GeSi6C (R3m)
functional: DFT (PBEsol)
cell volume (hexagonal axes, Z = 3): 432.5 Å³

CaHfO2F2 (R3m)
functional: PET-OMAD-S (machine-learned potential)
conventional cell volume (hexagonal axes, 18 atoms): 216.6 Å³